Calculated properties

r²SCAN+rVV10 predicts that C$_{19}$H$_{13}$N$_{3}$ (space group P-1, triclinic) has an energy above the convex hull of 326 meV atom⁻¹, a cohesive energy (E$_{coh}$) of 5.30 eV per atom and a volumetric mass density of 1.34 g cm⁻³.
GGA-PBEsol gives VNb2Rh3 (space group P4/mmm) a density of states within about 0.2 eV of the Fermi energy of 0.929 states/eV per atom, a Voigt–Reuss–Hill shear modulus of 92.33 GPa, an E$_{Hill}$ of 246.3 GPa, a c$_{11}$ of 403.4 GPa, a c$_{12}$ of 134.9 GPa and a c$_{13}$ of 189.6 GPa.
r2SCAN meta-GGA predicts that Ca6Al2NF (space group Fm-3m) has a volumetric mass density of 2.31 g cm⁻³.
r²SCAN+rVV10 gives Rb2Mg2S3 (space group C2/m) a formation energy per atom of -1.56 eV per atom.
GGA-PBEsol gives Mg6SiO8 (space group Fm-3m) a shear modulus of elasticity of 112 GPa and a Young's modulus E of 269 GPa.
r2SCAN meta-GGA predicts that Co$_{3}$Sc$_{2}$V (space group P6$_{3}$/mmc, hexagonal) has a bulk modulus B of 132 GPa.
r2SCAN meta-GGA predicts that GaHf$_{2}$Ni$_{2}$Sb (space group I-42d, tetragonal) has an average QTAIM charge of Hf of 1.62 e, an average QTAIM charge of Ni of -1.15 e, an average QTAIM charge of Ga of -0.35 e and an average QTAIM charge of Sb of -0.58 e.
r2SCAN meta-GGA predicts that BaGaSr (space group C2/m, monoclinic) has a P(E$_{F}$) of 13 %.
r2SCAN meta-GGA predicts that P$_{2}$Sb$_{2}$TiZr$_{3}$ (space group P3m1, trigonal) has a first-neighbor distance r(Ti–P) of 2.49 angstrom, a first-neighbor distance r(Zr–P) of 2.59 angstrom, a first-neighbor distance r(Ti–Sb) of 2.84 angstrom and a first-neighbor distance r(Zr–Sb) of 2.95 angstrom.
PET-OMat-S (machine-learned potential) gives Ag$_{2}$CdS$_{2}$Te$_{2}$V (space group Fmm2, orthorhombic) a V/N of 27.4 Å3/atom.
r2SCAN meta-GGA gives TiTa (space group P21/m) a titanium 3d occupation number per atom of 2.9, an occupied Ti 3d band center relative to the Fermi level of -1.29 eV, a tantalum 5d occupation number per atom of 4.1 and an occupied Ta 5d band center relative to the Fermi level of -1.72 eV.
r2SCAN meta-GGA gives CuFeKSe$_{2}$ (space group I-4m2, tetragonal) an electron effective mass m$_{n}$* (density of states) of 1.2 mₑ, an effective conduction band density of states (300 K) of 3.2e+19 cm^-3, an energy separation to the next conduction band of the same spin of 0.15 eV, an effective mass of a hole (m*$_{h}$) of 4.9 mₑ, a hole density-of-states effective mass of 4.6 mₑ and an effective density of states for holes at T = 300 K of 2.5e+20 cm^-3.
r²SCAN+rVV10 gives tetragonal MgF$_{2}$(100) deposited on chalcopyrite-type CuPN$_{2}$(101) a work of separation per unit area of 0.770 J/m^2, a shortest distance across the interface of 1.93 angstrom and an interfacial dipole energy of 0.667 eV.
OFR2 predicts that Ag2In2Te3Se (space group C2) (remark: doubtful: the gap is so narrow that the bands may be inverted) has a m$_{h}$* (harmonic average over directions) of 0.095 mₑ.
r2SCAN meta-GGA gives BaPd2Ge2 (space group I4/mmm) a magnitude of the Pd quadrupole coupling constant of 59.7 MHz, a highest nuclear quadrupole resonance frequency of palladium of 17.9 MHz, an electric field gradient V$_{zz}$ at Ge of 7.86 ×10²¹ V/m², an EFG asymmetry (Ge) of 0.00, a magnitude of the Ge quadrupole coupling constant of 37.2 MHz and a highest nuclear quadrupole resonance frequency of germanium of 6.21 MHz.
GGA-PBEsol predicts that AgPt$_{6}$Sb (space group Fm-3m, cubic) has a wavenumber of the lowest-lying optical phonon at the Brillouin zone centre (negative if imaginary) of 31.03 cm-1.
r²SCAN+rVV10 gives Br$_{4}$KMgTl (space group P2$_{1}$/m, monoclinic) an electric field gradient V$_{zz}$ at Mg of 0.46 ×10²¹ V/m², an EFG asymmetry (Mg) of 0.50, a magnitude of the Mg quadrupole coupling constant of 2.19 MHz and a highest nuclear quadrupole resonance frequency of magnesium of 0.629 MHz.
r²SCAN+rVV10 predicts that GaI$_{2}$ (space group C2/m, monoclinic) has an energy above the convex hull of 0.0 meV atom⁻¹, a cohesive energy (E$_{coh}$) of 2.48 eV per atom, a volumetric mass density of 4.40 g cm⁻³ and an E$_{form}$ (SOC) of -0.486 eV per atom.
PBEsol+D3(BJ) predicts that Be$_{2}$SeTe (space group I-42d, tetragonal) has a computed VBM–CBM gap of 3.59 eV.
r²SCAN+rVV10 predicts that trigonal Ho$_{2}$O$_{2}$Se(0001) deposited on hexagonal BeO(11-20) has a work of separation per unit area of 1.54 J/m^2, a shortest distance across the interface of 1.57 angstrom and an interfacial dipole energy of -0.926 eV.
TPSSh predicts that O$_{6}$SeTe (space group Pnn2, orthorhombic) (remark: doubtful: it includes the strain energy of another functional's geometry) has a mixing energy relative to TeO$_{3}$ and SeO$_{3}$ in the Pnna structure of 6.182 meV atom⁻¹.
r2SCAN meta-GGA predicts that the (0001) surface of D019 MoRh3 (space group P63/mmc) (ending in MoRh3 over MoRh3) has a Mo surface-atom displacement along the outward normal, referenced to the slab center of -0.13 angstrom and a Rh surface-atom displacement along the outward normal, referenced to the slab center of -0.03 angstrom.
r2SCAN meta-GGA predicts that B$_{6}$Ni$_{21}$Yb$_{2}$ (space group Fm-3m, cubic) has a DOS at E$_{F}$ of 0.84 per eV per atom.
r²SCAN+rVV10 with HSE06 band edges predicts that interstitial Co in 2H-WS2 (space group P63/mmc) (in the growth that favours it most) has a defect formation energy at mid-gap of 1.52 eV.